First-principles data

compound	space group	functional	result
Ni2CuAl	Fmmm	HISS	unit cell volume 179.2 Å³; number of atoms in the cell 16; volume per atom 11.20 Å³
tetragonal AuGeHfSi	P4/nmm	PBEsol	unit cell volume 135.5 Å³; number of formula units Z 2
trigonal Hg3Mg3S5Te	P3m1	SCAN+rVV10	unit cell volume 301.9 Å³; number of atoms in the cell 12
tetragonal Ga4SnSr2Zn3	P-4m2	r2SCAN	unit cell volume 212.7 Å³; number of formula units Z 1; volume per atom 21.27 Å³
monoclinic Na3S12Sc7	C2/m	r2SCAN	unit cell volume 908.2 Å³; number of atoms in the cell 44; volume per atom 20.64 Å³
MgCd2SeS2	Cc	r²SCAN+rVV10	unit cell volume 605.0 Å³; number of formula units Z 4; volume per atom 25.21 Å³
tetragonal Hf4O16Si2TiW	P-4m2	LDA	unit cell volume 270.5 Å³; number of formula units Z 1; volume per atom 11.27 Å³
orthorhombic CSi	Cmmm	PBE+D3(BJ)	unit cell volume (8 atoms) 114.7 Å³